Calculated properties

compound  space group  method  remark  result
Mg5PbSe6  C2/m, no. 12  SevenNet-l3i5 (machine-learned potential)  -  conventional cell volume 539.9 Å³; number of formula units Z 2
Al4ZnP4S  R3m, no. 160  DFT (PBEsol)  -  conventional cell volume (hexagonal axes) 607.0 Å³; number of formula units Z 3; volume per atom 20.23 Å³
GaAlZn4Ag2Se8  Amm2, no. 38  PET-MAD-S 1.6 (machine-learned potential)  -  conventional cell volume 758.3 Å³; number of formula units Z 2
Ti2GeO6  C2, no. 5  HSE06 hybrid DFT  -  conventional cell volume (18 atoms) 268.9 Å³; volume per atom 14.94 Å³
Sr2Hg3Al  P-6m2  r2SCAN meta-GGA  -  conventional cell volume 168.1 Å³; number of formula units Z 1
TiV3O6  R3  DFT (PBEsol)  -  conventional cell volume (hexagonal axes, 30 atoms) 290.4 Å³
CrMn2O5  P2/c, no. 13  r2SCAN+U  -  conventional cell volume (32 atoms) 319.7 Å³
Cu5PtPd  Cm, no. 8  DFT (PBEsol)  -  conventional cell volume (14 atoms) 175.6 Å³
WNbHfC3  P3m1, no. 156  r2SCAN meta-GGA  -  conventional cell volume 67.65 Å³; number of atoms in the cell 6
Al4Ga3Sr  P4/mmm, no. 123  HSE12  -  conventional cell volume 163.0 Å³; number of atoms in the cell 8
zircon-type VLuO4  I41/amd, no. 141  r2SCAN+rVV10  -  conventional cell volume 303.2 Å³; number of atoms in the cell 24; volume per atom 12.63 Å³
BaCrS2  P4/nmm  TM  -  conventional cell volume 188.2 Å³; number of atoms in the cell 8
TcTl2FCl5  I4mm, no. 107  r2SCAN+SOC  -  conventional cell volume (18 atoms) 452.7 Å³
Sn2Ag2La  P21/m, no. 11  r2SCAN meta-GGA  -  conventional cell volume 246.8 Å³; number of formula units Z 2
CoRh  P63/mmc, no. 194  DFT (PBEsol)  -  conventional cell volume 48.95 Å³; number of formula units Z 2
rhombohedral B4C  -  r2SCAN+rVV10  -  conventional cell volume (hexagonal axes, Z = 9) 330.8 Å³; volume per atom 7.350 Å³
Hg5Se2Te3  R3m, no. 160  PET-OMat-S (machine-learned potential)  -  conventional cell volume (hexagonal axes) 1035 Å³; number of formula units Z 3
NiCo2PtSi4  Pm, no. 6  r2SCAN meta-GGA  -  conventional cell volume (Z = 1) 99.97 Å³
LiSiP3  P-421m  HSE06 hybrid DFT  -  conventional cell volume (Z = 2) 188.7 Å³
SrMgPd2Si2  P-3m1  DFT (PBEsol)  -  conventional cell volume 113.9 Å³; number of atoms in the cell 6
siderite (FeCO3)  R-3c  PET-OMat-S (machine-learned potential)  not the ground state  conventional cell volume (hexagonal axes, Z = 6) 305.9 Å³
MnMgF6  P312, no. 149  MACE-MPA-0 (machine-learned potential)  -  conventional cell volume 96.80 Å³; number of atoms in the cell 8
VMoO5  I4mm  DFT (PBE)  -  conventional cell volume (Z = 2) 233.6 Å³
MgCaC3  Pmn21, no. 31  r2SCAN meta-GGA  -  conventional cell volume (Z = 2) 145.9 Å³